Calculated properties

colquiriite-type LiSrAlF₆
functional: optB86b-vdW
cell volume V: 231.1 Å³
number of atoms in the cell: 18

monoclinic Mn₃B in P2₁/m
functional: r²SCAN
cell volume V (Z = 2): 92.48 Å³

orthorhombic Si₄C in Imma
functional: GFN1-xTB (tight binding)
cell volume V: 351.9 Å³
number of formula units Z: 4
volume per atom: 17.60 Å³

La6PAs5 in C2/m
functional: SevenNet-l3i5 (machine-learned potential)
cell volume V: 703.8 Å³
number of atoms in the cell: 24